rhombohedral AsIn5Sb4 (R3m, #160) by PET-OMat-S (machine-learned potential) → volume of the conventional unit cell (hexagonal axes) 1055 Å³, number of formula units Z 3
triclinic CmHP4O12 (P-1, #2) by DFT (r2SCAN) → volume of the conventional unit cell 467.3 Å³, number of atoms in the cell 36
orthorhombic potassium lutetium tetrafluoride (Cmcm, #63) by DFT (r2SCAN) → volume of the conventional unit cell 454.1 Å³, number of atoms in the cell 24, volume per atom 18.92 Å³
monoclinic BiCs2O10SbSr4 (C2/m, #12) by hybrid DFT (HSE06) → volume of the conventional unit cell (Z = 2) 614.0 Å³, volume per atom 17.06 Å³
monoclinic HfMoNbO8Ti (P2, #3) by DFT (r2SCAN) → volume of the conventional unit cell (Z = 1) 155.2 Å³
trigonal AlAsGaSb (P3m1, #156) by DFT-PBEsol → volume of the conventional unit cell (4 atoms) 103.9 Å³
orthorhombic MnNaO4V (Pnma, #62) by r2SCAN+rVV10 → volume of the conventional unit cell (Z = 4) 337.1 Å³, volume per atom 12.04 Å³
β-krypton difluoride by BEEF-vdW → volume of the conventional unit cell 133.5 Å³, number of formula units Z 2, volume per atom 22.26 Å³
rhombohedral CuScTe2 (R3m, #160) by hybrid DFT (HSE06) → volume of the conventional unit cell (hexagonal axes, 12 atoms) 368.6 Å³, volume per atom 30.72 Å³
hexagonal O8SiSn6 (P6_3mc, #186) by DFT-PBE → volume of the conventional unit cell 573.5 Å³, number of atoms in the cell 30
monoclinic BGaIn2N4 (Pm, #6) by DFT (LDA) → volume of the conventional unit cell 91.76 Å³, number of formula units Z 1
trigonal S4Se2Sn2V (P3m1, #156) by PBE+D3(BJ) → volume of the conventional unit cell 194.7 Å³, number of atoms in the cell 9
marcasite cobalt pernitride by DFT (r2SCAN) → volume of the conventional unit cell 45.86 Å³, number of atoms in the cell 6
TaNb2C3 (P63/mmc) by DFT (r2SCAN) → volume of the conventional unit cell (Z = 6) 405.7 Å³
Ni (Fm-3m) by HSE06+D3 → volume of the conventional unit cell (4 atoms) 41.16 Å³
EuSnBi (I41/amd) by r2SCAN+rVV10 → volume of the conventional unit cell 696.7 Å³, number of formula units Z 8
rhombohedral AuF6Tc (R-3, #148) by DFT-PBEsol (remark: doubtful: two programs disagree under PBEsol) → volume of the conventional unit cell (hexagonal axes) 348.9 Å³, number of formula units Z 3
trigonal aluminium selenide (P3m1, #156) by r2SCAN+D3(BJ) → volume of the conventional unit cell 114.0 Å³, number of formula units Z 1
β-lithium hexafluorotitanate(III) by r2SCAN+U → volume of the conventional unit cell 1248 Å³, number of formula units Z 12
Y3ScSb3Te (Amm2) by PET-OMat-S (machine-learned potential) → volume of the conventional unit cell 460.3 Å³, number of atoms in the cell 16
rhombohedral Al4Co2CuNi (R-3m, #166) by DFT (r2SCAN) → volume of the conventional unit cell (hexagonal axes, 24 atoms) 282.3 Å³
monoclinic Cl5GaHg2 (P2/c, #13) by r2SCAN+rVV10 → volume of the conventional unit cell 432.0 Å³, number of atoms in the cell 16, volume per atom 27.00 Å³
monoclinic AlInSe3 (Cm, #8) by SCAN → volume of the conventional unit cell (Z = 4) 488.7 Å³, volume per atom 24.43 Å³
Rh4Ge3Sb (Pm) by DFT (r2SCAN) → volume of the conventional unit cell (8 atoms) 128.6 Å³
rhombohedral Ge2SeTe (R-3m, #166) by MACE-MPA-0 (machine-learned potential) → volume of the conventional unit cell (hexagonal axes) 296.6 Å³, number of formula units Z 3
orthorhombic Ga11Zn3Zr4 (Pmmm, #47) by DFT-PBE → volume of the conventional unit cell (Z = 1) 315.0 Å³
cubic Au2PaSn (Fm-3m, #225) by DFT-PBEsol → volume of the conventional unit cell (16 atoms) 337.9 Å³
TaIn3 (I4/mmm) by PET-OMat-S (machine-learned potential) → volume of the conventional unit cell 171.1 Å³, number of formula units Z 2
Mg2Al4ZrTiN8 (P1) by DFT (r2SCAN) → volume of the conventional unit cell 187.2 Å³, number of formula units Z 1
orthorhombic SbSn3Zr5 (Cmcm, #63) by DFT (r2SCAN) → volume of the conventional unit cell (36 atoms) 799.9 Å³
ScBN2 (P-62m) by rev-vdW-DF2 → volume of the conventional unit cell (12 atoms) 128.3 Å³, volume per atom 10.69 Å³
Pb3Bi2 (P-3m1) by DFT-PBE → volume of the conventional unit cell 182.8 Å³, number of formula units Z 1